{"formula": "CaLa4Si3O13", "sg": "P63", "case": "T = 600 K", "xc": "r²SCAN", "frequency below which heat is carried in 100 nm grains (50%) [cm-1]": 54, "frequency below which heat is carried in 100 nm grains (90%) [cm-1]": 309}
{"formula": "Sr2AlTaO6", "sg": "P4/mmm", "xc": "HSE06", "remark": "doubtful: it includes the strain energy of another functional's geometry", "formation energy [eV/atom]": -3.2}
{"formula": "Rb3ZnSn4", "sg": "Pmmn", "xc": "r²SCAN", "states at the Fermi level [per eV per atom]": 0.36}
{"formula": "AgZnGa", "case": "film with its surfaces parallel to the (11-20) planes, around 9 Å in thickness", "xc": "PBEsol", "remark": "doubtful", "density of states within about 0.2 eV of the Fermi level [states/eV per atom]": 0.318}
{"formula": "Cu5ScS4", "sg": "Immm", "xc": "r²SCAN shifted to the HSE06 gap", "calculated onset above band gap [eV]": 0.18, "onset of direct absorption at 10 per μm [eV]": 2.42, "direct absorption at 589 nm [per μm]": 5.8, "efficiency of an ideal solar cell 0.5 μm thick by direct absorption [%]": 28.3}
{"formula": "BaSb3", "sg": "P21/c", "case": "under biaxial strain of -3.6% in the (001) plane", "xc": "B1WC", "calculated smallest direct gap [eV]": 1.197}
{"formula": "In6WO12", "sg": "R-3", "case": "Cr_In center", "xc": "DD-RSH-CAM", "zero phonon line (electron capture at charge +1) [eV]": 3.03, "relaxation energy (electron capture at charge +1) [eV]": 1.86, "mean phonon energy (electron capture at charge +1) [meV]": 75, "lower bound on the Huang Rhys factor (electron capture at charge +1)": 24.8, "classical barrier to nonradiative capture (electron capture at charge +1) [eV]": 0.18, "emission peak if radiative (electron capture at charge +1) [eV]": 1.17}
{"formula": "Hg2GeSe", "sg": "Pmn21", "xc": "r²SCAN+rVV10", "resistivity times mean free path along worst axis [×10⁻¹⁶ Ω m²]": 47.0}
{"formula": "tetragonal AlGaAs2(001) [zincblende (100)]/trigonal TiS2(0001) interface", "xc": "r²SCAN+rVV10 with HSE06 band edges", "valence offset (film less substrate) [eV]": 0.18, "conduction offset (film less substrate) [eV]": 1.32}
{"formula": "Ti2In5/O-terminated diamond(001)", "xc": "r²SCAN", "interface energy [J/m²]": -3.42}
{"formula": "Co2NiCu2", "sg": "I4mm", "case": "(110) surface, 5.2 Å film", "xc": "r²SCAN", "magnetic moment [μB/atom]": 0.9}
{"formula": "scheelite-type YTaO4", "case": "small hole polaron", "xc": "r²SCAN", "trapping energy [eV]": 0.48, "level above valence band [eV]": 1.70, "distortion energy [eV]": 1.22, "hopping barrier [eV]": 0.12}
{"formula": "SnO(SeO3)", "sg": "Ima2", "xc": "r²SCAN", "elastic constant (C11) [GPa]": 236, "elastic constant (C12) [GPa]": 32.8, "elastic constant (C13) [GPa]": 27.3, "elastic constant (C22) [GPa]": 83.3, "elastic constant (C23) [GPa]": 17.4, "elastic constant (C33) [GPa]": 131}
{"formula": "orthorhombic ScGe2(010)/cubic SrS(100) interface", "xc": "r²SCAN+rVV10", "remark": "this method failed a lab check: work of separation", "work of separation [J/m²]": 0.719}
{"formula": "La3InO6", "sg": "Cmc21", "xc": "r²SCAN", "spontaneous polarisation [μC/cm²]": 27.0, "switching barrier upper bound [meV/atom]": 119, "polar well depth upper bound [meV/atom]": 119, "ideal switching field upper bound [MV/cm]": 112, "non-polar reference's energy above the crystal [meV/atom]": 119}
{"formula": "Li2Tl2IrO6", "sg": "C2/m", "xc": "r²SCAN", "magnetisation [T]": 0.082, "spin polarisation at Fermi level [%]": -100}
{"formula": "a-SnO2–Ga2O3–ZnO (74 mol% SnO2, 15.6 mol% Ga2O3, 10.4 mol% ZnO)", "xc": "r²SCAN+rVV10", "remark": "a learned potential made the glass; this method failed its lab check; its conductivities tend to be low", "Allen-Feldman thermal conductivity (100 K) [W/(m K)]": 0.444, "Allen-Feldman thermal conductivity (150 K) [W/(m K)]": 0.599, "Allen-Feldman thermal conductivity (200 K) [W/(m K)]": 0.707, "Allen-Feldman thermal conductivity (250 K) [W/(m K)]": 0.783, "Allen-Feldman thermal conductivity (400 K) [W/(m K)]": 0.903, "Allen-Feldman thermal conductivity (500 K) [W/(m K)]": 0.939}
{"formula": "orthorhombic ZnSiN2", "sg": "Pna21", "case": "on the r2SCAN structure", "xc": "G₀W₀@r²SCAN", "calculated band gap [eV]": 5.2}
{"formula": "LiRhF4", "sg": "Cmmm", "case": "+2.4% uniaxial strain along [010], other dimensions held", "xc": "PBEsol", "remark": "without LO-TO splitting", "highest zone-center phonon [cm-1]": 559}
{"formula": "SrCu2O2", "sg": "I41/amd", "case": "Mg_Cu center", "xc": "r²SCAN with HSE06 band edges", "remark": "further charges may be stable", "transition level above valence band (+1/-1) [eV]": 2.59, "transition level below conduction band (+1/-1) [eV]": 0.60}
{"formula": "PdGa6", "sg": "Cmcm", "xc": "r²SCAN", "field gradient Vzz (Pd) [×10²¹ V/m²]": -3.38, "field gradient's asymmetry (Pd)": 0.01, "quadrupole coupling size (Pd) [MHz]": 53.9, "highest NQR line (Pd) [MHz]": 16.2}
{"formula": "Sc2(SeO3)2(SeO4)", "sg": "P21/c", "case": "interstitial H", "xc": "HSE06", "transition level above valence band (+1/-1) [eV]": 3.32, "transition level below conduction band (+1/-1) [eV]": 2.34}
{"formula": "Cu2GeS3", "sg": "Imm2", "case": "uniaxial ε_[001] = +2.4%, ε_⊥ = 0", "xc": "PBEsol", "lowest optical phonon at the zone centre (negative if imaginary) [cm⁻¹]": 70.91}
{"formula": "La8Co3Ir2", "sg": "C2/m", "xc": "r²SCAN", "mean Bader charge (La) [e]": 1.06, "mean Bader charge (Co) [e]": -1.48, "mean Bader charge (Ir) [e]": -2.01}